Simulation summary

Calculations on YZrAu4Zn2 (P4/mmm, #123) with r²SCAN yield a volume of 18.6 Å3/atom. With r²SCAN, we obtain for MgAuSb (F-43m, #216) (-2% biaxial strain parallel to (001)) a lowest zone-centre optic mode frequency (negative when imaginary) of 123.2 cm^-1. With r²SCAN, we obtain for NiAs-type PtSn a first-neighbor distance r(Pt–Pt) of 2.74 Å and a shortest Pt–Sn distance of 2.75 Å. With r2SCAN+rVV10, we obtain for LaNi2(111) on top of TaNi3(100) a minimum interfacial distance of 2.51 Å. Calculations on C14H12N6O6Zn (P2_1/c, #14) with r2SCAN+rVV10 yield an average Zn Bader charge of 1.39 e, an average C Bader charge of 0.57 e, an average O Bader charge of -1.26 e, an average N Bader charge of -1.00 e and an average H Bader charge of 0.35 e. Calculations on TiNi deposited on AlGaN2(000-1) with r2SCAN with HSE06 band edges (remark: this method failed its lab check) yield an n-SBH of 1.55 eV and a p-SBH of 2.64 eV. Calculations on Ti2OF5 (P3_221, #154) with r2SCAN+U yield a hole effective mass mh* in the (001) plane of 3.2 m₀ and a hole effective mass along the c axis of 40 m₀. Calculations on a (11-20)-oriented surface of Ca3Au4 (R-3, #148) (outermost layer Ca, subsurface Au and, on the other side, outermost layer 2 Au, subsurface Ca) with r²SCAN yield a mean E_surf of 0.79 J/m² and a mean direction-averaged surface stress (tensile positive) of 0.8 N/m. Calculations on electrons in NaGe3P3 (Pmc21) with r2SCAN + SOC yield a Seebeck coefficient (1e+18 cm⁻³ doping, 900 K) of -576 uV/K, a Seebeck coefficient (1e+19 cm⁻³ doping, 900 K) of -383 uV/K, a Seebeck coefficient (1e+20 cm⁻³ doping, 900 K) of -223 uV/K and a Seebeck coefficient (1e+21 cm⁻³ doping, 900 K) of -140 uV/K. With r²SCAN, we obtain for a (100)-oriented surface of Mg2TiRh5B2 (P4/mbm, #127) (outermost layer Rh, subsurface Mg) a workfunction of 4.14 eV. With r²SCAN, we obtain for Ca6CrN5 (P6_3/mcm, #193) a me* in the ab plane of 41 m₀ and an electron effective mass along c of 1.6 m₀. With HSE, we obtain for RbNa2Bi (Pmmn, #59) a calculated band gap of 0.30 eV. Calculations on Ba3In2P4 (C2/c, #15) with HSE yield a calculated smallest direct band-gap energy Eg,dir of 1.82 eV and a calculated band gap including spin-orbit coupling of 1.82 eV. Calculations on C4H8N2NiO6 (P2_1/c, #14) with r2SCAN+U+rVV10 yield a total magnetic moment per atom of 0.00 μB/atom. Calculations on Ba2PbPuO6 (Fm-3m) with r²SCAN yield an electron density-of-states effective mass of 3.6 m₀, a conduction band effective density of states Nc at room temperature of 1.7e+20 cm⁻³, an energy separation to the next conduction band of the same spin of 0.33 eV, a DOS effective mass m*_DOS (holes) of 30 m₀, a 300 K effective density of valence-band states NV of 4.1e+21 cm⁻³ and a separation of the two highest valence bands in the VBM spin channel of 0.00 eV. With r²SCAN, we obtain for Mg3Pt4Cu (P4/mmm, #123) an average interband ε₂ between 800 and 2500 nm of 32. With r2SCAN+U+rVV10, we obtain for Cs2MnPdBr6 (Fm-3m, #225) a ⟨V_Bader⟩(Cs) of 35.7 Å3, a ⟨V_Bader⟩(Mn) of 11.8 Å3, a ⟨V_Bader⟩(Pd) of 16.9 Å3 and a ⟨V_Bader⟩(Br) of 33.4 Å3. Calculations on U2Pt2In (P4/mbm, #127) with r²SCAN yield an electric field gradient (EFG) Vzz at indium nuclei of 3.10 ×10²¹ V/m², an asymmetry parameter η of the In EFG tensor of 0.71, an In quadrupolar coupling constant CQ (absolute value) of 57.8 MHz and a highest NQR transition frequency for In of 9.23 MHz. With r2SCAN with HSE06 band edges, we obtain for Li on Mg's site in AgMgVO4 (Pnma) (in equilibrium with the phases into which the crystal would decompose) (remark: further charges may be stable) a defect formation energy E^f for a mid-gap Fermi level of -0.08 eV. Calculations on Ti2Ir2Cu2GaAl (P-4m2, #115) with r²SCAN yield a real relative permittivity (n² − k²) at 633 nm of 5.3 and an ε2 at 633 nm of 24. With r²SCAN, we obtain for Y2SnTe4 (P1) (Cm order) a configurational energy (C2/m ordering taken as zero) of 0.414 meV per atom. With r²SCAN, we obtain for CaGd2O4 (Fd-3m, #227) an electric field gradient (EFG) Vzz at calcium nuclei of 0.00 ×10²¹ V/m², an electric field gradient (EFG) Vzz at gadolinium nuclei of -10.9 ×10²¹ V/m², an asymmetry parameter η of the Gd EFG tensor of 0.00, a Gd quadrupolar coupling constant CQ (absolute value) of 333 MHz, a highest NQR transition frequency for Gd of 167 MHz and an electric field gradient (EFG) Vzz at oxygen nuclei of 0.017 ×10²¹ V/m². With r2SCAN with HSE06 band edges, we obtain for a Mg atom occupying an Al lattice site (Mg_Al) in cubic double perovskite Sr2AlNbO6 (growth conditions giving the lowest defect formation energy) (remark: further charges may be stable) a defect formation energy at the valence band maximum (q = -1) of 2.11 eV. With r²SCAN, we obtain for Mg3Pt2Al (Fd-3m, #227) a ⟨V_Bader⟩(Mg) of 6.9 Å3, a ⟨V_Bader⟩(Pt) of 37.8 Å3 and a ⟨V_Bader⟩(Al) of 6.8 Å3. With r2SCAN shifted to the HSE06 gap, we obtain for BaSrGeO4 (P2_12_12_1, #19) a zero-frequency electronic refractive index of 1.81, an ion-clamped dielectric constant of 3.28, a n(589 nm) of 1.84, a long-wavelength birefringence of 0.026, an optical anisotropy Δn (589 nm) of 0.028 and a V-number of 49. With r2SCAN shifted to the HSE06 gap, we obtain for AcCuSbH (P3m1, #156) a calculated offset of the absorption onset above the band gap of 0.89 eV, a threshold energy for direct absorption of 10 per micrometer of 2.01 eV, a direct-transition absorption coefficient α(589 nm) of 29 per μm and a maximum theoretical PV efficiency for a 0.5-micrometer-thick absorber (direct absorption only) of 10.4 %. With r2SCAN+rVV10, we obtain for TlIBr4 (C2/c, #15) a shortest I–Br distance of 2.70 Å and a shortest Tl–Br distance of 2.77 Å. Calculations on Na3Mn2NpSe6 (C2/m, #12) with r²SCAN yield a density of states at the Fermi level of 0.21 per eV per atom. Calculations on N on O's site in NaCaSiO3(OH) (P21) (site 2a at 0.29 0.69 0.29) with DD-RSH-CAM (remark: further charges may be stable) yield a (2+/+) CTL above the VBM of 2.80 eV, a (2+/+) CTL below the CBM of 5.97 eV, a (+/0) CTL above the VBM of 3.90 eV and a (+/0) CTL below the CBM of 4.87 eV. With HSEsol, we obtain for PbCdUO6 (Cmmm, #65) a volume of 13.8 Å3/atom. With r2SCAN+rVV10, we obtain for a (11-20)-oriented surface of HgCdTe2 (R3m, #160) a surface ionisation energy of 5.26 eV. Calculations on ScPt7P2 (I4/mmm, #139) with r²SCAN (remark: metallic, and in good metals electrons carry most of the heat) yield a ratio of bulk modulus to shear modulus of 3.43, a longitudinal wave velocity of 4.41 km s⁻¹, a S-wave velocity VS of 2.02 km s⁻¹, a vm of 2.28 km s⁻¹, a θD of 272 K and a glass limit of κ_lat of 0.76 W/m·K.